We ran r2SCAN with HSE06 band edges on the point defect V_O in orthorhombic ZnSO4 (space group Pnma, No. 62) (8d site (0.12, 0.07, 0.33), growth conditions most favorable to the defect) (remark: further charges may be stable; By its imaginary polar vibration the perfect crystal would distort at 0 K, and these numbers are for the undistorted form) and found that its formation energy with Fermi level at valence band top (charge +2) is -3.30 eV, its formation energy with Fermi level at valence band top (charge +1) is -0.82 eV and its formation energy with Fermi level at valence band top (charge 0) is 0.85 eV.